Calculated properties

r²SCAN predicts that Mg₆ZnO₇ in I4/mmm (ε_biax = +2.4% in the (110) plane) has a (110) out-of-plane strain of -1.536 %.